Computed values

Ta3NbP4 (Cm) was studied in r2SCAN, where its volume of the unit cell equals 246.9 Å³ and its number of formula units Z equals 2. ZrCu4Sn (F-43m, #216) was studied in PBE, where its volume of the unit cell equals 366.2 Å³ and its number of atoms in the cell equals 24. LuHOSe (P21/m, #11) was studied in r2SCAN+D3(BJ), where its volume of the unit cell equals 124.9 Å³ and its number of formula units Z equals 2. Within PET-OMAD-S (machine-learned potential), Pb2SSe (R-3m, #166) is found to have a volume of the unit cell (hexagonal axes) of 324.6 Å³, a number of formula units Z of 3 and a volume per atom of 27.05 Å³. Within HSE06, Ba2OTe (P4/nmm) is found to have a volume of the unit cell (Z = 2) of 257.4 Å³. ErTa3O9 (P21/m, #11) was studied in r2SCAN, where its volume of the unit cell (Z = 2) equals 317.5 Å³ and its volume per atom equals 12.21 Å³. SrSi2 (P4132) was studied in optB88-vdW, where its volume of the unit cell equals 284.7 Å³ and its number of formula units Z equals 4. Within r2SCAN+rVV10, Y6RhTe5 (C2/m, #12) is found to have a volume of the unit cell (24 atoms) of 693.8 Å³. K2Ni(H2P2O7)2·2H2O (P-1, #2) was studied in r2SCAN+U, where its volume of the unit cell equals 352.8 Å³ and its number of formula units Z equals 1. GaGeBi2 (Fm-3m, #225) was studied in HSE06, where its volume of the unit cell (Z = 4) equals 406.0 Å³ and its volume per atom equals 25.38 Å³. Within PET-OMat-S (machine-learned potential), Na6Cl5I (Cmmm, #65) is found to have a volume of the unit cell of 608.7 Å³ and a number of atoms in the cell of 24. Zn5Ga3 (R-3m, #166) was studied in PBEsol, where its volume of the unit cell (hexagonal axes, 24 atoms) equals 371.5 Å³.